Simulation summary

LiSeAsS (space group Cm) by GAM => atomic volume 23.1 Å^3/atom
Ta₂Pt₃Se₈ (space group Pbam), arsenic dopant on a selenium site (As_Se), Wyckoff position 4g (0.03, 0.84, 0) by r2SCAN with HSE06 band edges => ZPL position for hole capture by a center of charge -1 0.58 eV, relaxation energy for hole capture in charge state -1 0.09 eV, emission maximum assuming radiative hole capture by a center of charge -1 0.50 eV, full width at half maximum of the emission band at 300 K for hole capture at charge -1 0.16 eV